formula  symmetry  case  functional  remark  result
Cu<sub>2</sub>Au<sub>6</sub>Al  P4<sub>2</sub>/mnm  -  DFT-r2SCAN  -  real part of the dielectric function at 633 nm -13; absorptive part ε<sub>2</sub> of the complex permittivity for 633 nm light 6.0
Cs<sub>5</sub>Rb<sub>2</sub>Au<sub>5</sub>  C2/m  -  DFT-r2SCAN  -  first-neighbor distance r(Rb–Au) 3.42 Å; first-neighbor distance r(Cs–Au) 3.55 Å
ScNi<sub>4</sub>P<sub>2</sub>  P4<sub>2</sub>/mnm  -  DFT-r2SCAN  -  Sc-3d N(E<sub>F</sub>) per eV per Sc atom 0.70; Ni-3d N(E<sub>F</sub>) per eV per Ni atom 0.76; P-3p N(E<sub>F</sub>) per eV per P atom 0.37
Mn6NiPdN2  P4/mmm  -  r²SCAN + SOC  -  orbital moment μ<sub>L</sub> of Ni for spins parallel to the c axis 0.038 μ_B; orbital moment μ<sub>L</sub> of Pd for spins parallel to the c axis 0.020 μ_B; Ni orbital moment for magnetization along the a axis 0.028 μ_B; Pd orbital moment for magnetization along the a axis 0.013 μ_B
Pb<sub>5</sub>S<sub>2</sub>I<sub>6</sub>  C2/m  -  rVV10  -  enthalpy of formation -0.62 eV atom⁻¹
Mg<sub>2</sub>ZrSnO<sub>6</sub>  R3  -  DFT-r2SCAN  signs depend on the cell's orientation  piezoelectric polarisation per unit strain, e<sub>11</sub> -0.04 C/m2; piezoelectric polarisation per unit strain, e<sub>14</sub> -0.02 C/m2; piezoelectric polarisation per unit strain, e<sub>15</sub> 0.32 C/m2; piezoelectric polarisation per unit strain, e<sub>22</sub> 0.28 C/m2; piezoelectric polarisation per unit strain, e<sub>31</sub> -0.51 C/m2; piezoelectric polarisation per unit strain, e<sub>33</sub> -0.60 C/m2
Nb<sub>5</sub>Cu  Cmmm  -  DFT-PBEsol  -  frequency of the lowest Γ-point optical mode (negative values denote imaginary frequencies) 111.1 1/cm
TaCr<sub>2</sub>  Fd-3m  (100) slab, terminated by Ta over 2 Cr and, on the other side, terminated by 2 Cr over Ta  DFT-r2SCAN  -  mean E<sub>surf</sub> 3.63 J/m²; average isotropic surface stress (positive = tensile) 3.5 N/m
WP4O12  C2/c  -  DFT-HSE06  -  computed smallest direct band-gap energy E<sub>g</sub>,dir 2.09 eV
Zr2CuPdAl2  C2/m  -  optB88-vdW  -  computed energy band gap 0.00 eV
BaTa<sub>6</sub>O<sub>16</sub>  Amm2  hole transport  r²SCAN + SOC  -  300 K Seebeck coefficient when doped to 1e+18 carriers per cubic centimeter 636 μV K⁻¹; 300 K Seebeck coefficient when doped to 1e+19 carriers per cubic centimeter 438 μV K⁻¹; 300 K Seebeck coefficient when doped to 1e+20 carriers per cubic centimeter 242 μV K⁻¹; 300 K Seebeck coefficient when doped to 1e+21 carriers per cubic centimeter 64 μV K⁻¹
MgAg2Ge  P4/mmm  -  DFT-r2SCAN  -  g(E<sub>F</sub>) 0.29 per eV per atom
Ba<sub>5</sub>Mo<sub>2</sub>O<sub>10</sub>  Cc  -  r²SCAN+U  -  E<sub>hull</sub> 30 meV atom⁻¹; D<sub>calc</sub> 6.04 g/cc
BiNi<sub>2</sub>FeO<sub>6</sub>  R3  -  r²SCAN+U  -  mean atoms-in-molecules (AIM) basin volume for Bi 12.8 Å^3; mean atoms-in-molecules (AIM) basin volume for Ni 8.8 Å^3; mean atoms-in-molecules (AIM) basin volume for Fe 8.0 Å^3; mean atoms-in-molecules (AIM) basin volume for O 11.9 Å^3
LaRh4B  P6/mmm  -  DFT-r2SCAN  -  enthalpy of formation -0.57 eV atom⁻¹
MgAg<sub>2</sub>TiSe<sub>4</sub>  I-4  shear strain of +2.25% between the [110] and [001] directions  DFT-r2SCAN  -  frequency of the lowest Γ-point optical mode (negative values denote imaginary frequencies) 27.07 1/cm
hexagonal Fe<sub>3</sub>Sn  -  Pt<sub>Sn</sub> defect, substituted fraction x = 1/6  DFT-PBEsol  -  DOS within ~0.4 eV of E<sub>F</sub> 0.818 states/eV per atom; spin polarisation in the vicinity of the Fermi level -9.29 %; largest local magnetic moment (spin contribution) 2.247 μ_B
IrF3  R-3c  -  DFT-r2SCAN  -  computed energy band gap 1.66 eV
LiCePO  P4/nmm  -  DFT-r2SCAN  -  E<sub>hull</sub> 38 meV atom⁻¹; crystal binding energy relative to isolated atoms 5.08 eV atom⁻¹; D<sub>calc</sub> 4.99 g/cc
K<sub>2</sub>AcUS<sub>4</sub>  P2/m  -  r²SCAN+rVV10  -  E<sub>hull</sub> 16 meV atom⁻¹; crystal binding energy relative to isolated atoms 4.97 eV atom⁻¹; D<sub>calc</sub> 4.82 g/cc; SOC-corrected formation energy -1.952 eV atom⁻¹
BaAg<sub>2</sub>S<sub>2</sub>  P-3m1  La<sub>Ba</sub> defect  r²SCAN with HSE06 band edges  -  transition level ε(+1/0) measured from the VBM 1.95 eV; transition level ε(+1/0) measured down from the CBM 0.01 eV
In2GaAl3N6  P31m  -  SevenNet-l3i5 (machine-learned potential)  -  C44 70.19 GPa; isotropic Poisson ratio (VRH) 0.288; Vickers hardness predicted by an empirical model 12.04 GPa; longitudinal wave velocity of the polycrystalline aggregate 7.216 km s⁻¹; transverse sound velocity v<sub>t</sub> of the polycrystalline aggregate 3.939 km s⁻¹; Debye temperature from elastic constants 563.5 K
Ag<sub>2</sub>SiTe<sub>3</sub>  Cm  -  DFT-r2SCAN  -  a 7.800 Å; lattice constant b 13.26 Å; c-axis lattice parameter 7.612 Å; D<sub>calc</sub> 5.620 g/cc; nearest-neighbor distance averaged over all atoms 2.599 Å; conventional unit-cell parameter β 109.8 degrees
Ca<sub>2</sub>Hg<sub>5</sub>In  Pmmn  -  DFT-r2SCAN  -  computed energy band gap 0.00 eV
KPd<sub>2</sub>P<sub>2</sub>  C2/m  -  DFT-r2SCAN  -  electron occupation of the 3p subshell per potassium atom 6.0; band center ε_3p − E<sub>F</sub> of occupied K states -15.19 eV; electron occupation of the 4d subshell per palladium atom 9.2; band center ε_4d − E<sub>F</sub> of occupied Pd states -4.05 eV; electron occupation of the 3p subshell per phosphorus atom 3.7; band center ε_3p − E<sub>F</sub> of occupied P states -4.25 eV
GaAlSe<sub>3</sub>  R32  keeping the GaAlS<sub>3</sub> lattice  DFT-r2SCAN  -  nearest-neighbor distance averaged over all atoms 2.383 Å; mean bond length between the Se site and its 4 nearest neighbours 2.440 Å
Na<sub>2</sub>Li<sub>2</sub>CeO<sub>4</sub>  C2/m  -  DFT-r2SCAN  -  valence-band separation E<sub>v1</sub> − E<sub>v2</sub> 0.27 eV
film of SiGe(110) on ScPtSb(110)  -  -  r²SCAN+rVV10  -  work of separation 1.89 J/m²; minimum atom–atom distance between film and substrate 2.36 Å; interface dipole 0.821 eV
B20 CrSi  -  -  SCAN  -  spin moment of chromium 1.90 μ_B
Zr<sub>2</sub>NbGa  P4/mmm  -  DFT-r2SCAN  -  bare plasma frequency ω<sub>pl</sub> 4.49 eV; root-mean-square Fermi velocity 3.62 ×10⁵ m/s; ρ·λ 9.65 ×10⁻¹⁶ Ω m²; min. plasma freq. 2.99 eV; maximum plasma frequency 5.08 eV; resistivity–mean free path product along the best axis 7.71 ×10⁻¹⁶ Ω m²
α-quartz GeO<sub>2</sub>  P3<sub>1</sub>21  (Hf<sub>Ge</sub> + N<sub>O</sub>) complex  DFT-HSE06  the host may rearrange around Hf_Ge–N_O(+2); the host may rearrange around N_O(+2)  binding energy (Hf<sub>Ge</sub><sup>0</sup> + N<sub>O</sub><sup>+2</sup> → (Hf<sub>Ge</sub>–N<sub>O</sub>)<sup>+2</sup>, positive means attraction) 0.76 eV
Au<sub>4</sub>Bi<sub>3</sub>Sb  Pm-3m  -  r²SCAN+rVV10  -  bismuth electric field gradient (V<sub>zz</sub>) 2.29 ×10²¹ V/m²; electric field gradient asymmetry η at the bismuth nucleus 0.00; magnitude of e²qQ/h at the Bi site 23.3 MHz; highest pure quadrupole resonance frequency of bismuth 3.89 MHz; antimony electric field gradient (V<sub>zz</sub>) 0.00 ×10²¹ V/m²